Computed values

Compound & Method & Relative volume change upon formation from the pure elements [%] & Heat of formation [eV/atom] & Energy relative to competing phases [eV/atom] \\
\hline
AuAl with Ga on 6 of 12 Al sites & r²SCAN & -0.324 & -0.312 & -0.00078 \\
PdSn$_{4}$ with 1/4 of the Pd sublattice occupied by Ni & r²SCAN & -4.17 & -0.212 & 0.0054 \\